C2H8Cl6CuNZr (P21/c, No. 14) by r2SCAN+rVV10 -> absolute value of eQV_zz/h at the copper nucleus 10.8 MHz, highest Cu NQR frequency 5.88 MHz, EFG tensor eigenvalue Vzz for Zr -5.09 ×10²¹ V/m², Zr-site field-gradient asymmetry parameter 0.18, absolute value of eQV_zz/h at the zirconium nucleus 21.6 MHz, highest Zr NQR frequency 6.45 MHz
Cu4Zn8In (I4/mmm, No. 139) by r²SCAN -> absolute value of eQV_zz/h at the indium nucleus 15.0 MHz, highest In NQR frequency 2.50 MHz
Sr3Fe2Ge3O12 (Ia-3d, No. 230) by r2SCAN+U -> absolute value of eQV_zz/h at the oxygen nucleus 6.55 MHz, highest O NQR frequency 1.93 MHz
Ba2Sr2Mg3 (R-3m, No. 166) by r²SCAN -> absolute value of eQV_zz/h at the strontium nucleus 23.4 MHz, highest Sr NQR frequency 3.90 MHz
C15H13KN2OS2 (P-1, No. 2) by r2SCAN+rVV10 -> absolute value of eQV_zz/h at the oxygen nucleus 10.1 MHz, highest O NQR frequency 2.94 MHz
Y2CoPdAl4 (Amm2, No. 38) by r²SCAN -> absolute value of eQV_zz/h at the palladium nucleus 37.0 MHz, highest Pd NQR frequency 10.9 MHz
Zr5PdSb3 (P63/mcm, No. 193) by r²SCAN -> absolute value of eQV_zz/h at the antimony nucleus 45.0 MHz, highest Sb NQR frequency 13.2 MHz
LaPd2Pt (P4/mmm, No. 123) by r²SCAN -> absolute value of eQV_zz/h at the palladium nucleus 190 MHz, highest Pd NQR frequency 56.4 MHz
CaGaF5 (P212121) by r²SCAN -> absolute value of eQV_zz/h at the gallium nucleus 29.3 MHz, highest Ga NQR frequency 14.9 MHz
C11H15NO (P-1, No. 2) by r2SCAN+rVV10 -> absolute value of eQV_zz/h at the nitrogen nucleus 3.57 MHz, highest N NQR frequency 3.02 MHz
Ba2Pd6SiB (R-3m) by r²SCAN -> absolute value of eQV_zz/h at the boron nucleus 0.328 MHz, highest B NQR frequency 0.164 MHz
Ga2TeSeS (Cc, No. 9) by r2SCAN+rVV10 -> absolute value of eQV_zz/h at the sulfur nucleus 18.8 MHz, highest S NQR frequency 9.40 MHz